Simulation summary

τ-MnAl [P4/mmm], neutral Mn monovacancy (VMn), manganese chemical potential at its upper limit | r2SCAN | formation energy: 1.58 eV
Mn6CN2 [P-31m] | LDA (remark: doubtful: it relaxed to a cell whose proportions differ from the given one's by over 8%) | lowest optical phonon at the zone centre (negative if imaginary): 139.3 cm⁻¹
Cr(PO4)F [P-1] | r²SCAN+U | volume: 11.6 Å³ per atom
Rh6Ga5Si [Immm] | r2SCAN | states at the Fermi level per eV per atom of its element (Rh 4d): 0.39 | states at the Fermi level per eV per atom of its element (Ga 4s): 0.068 | states at the Fermi level per eV per atom of its element (Ga 4p): 0.15 | states at the Fermi level per eV per atom of its element (Si 3p): 0.15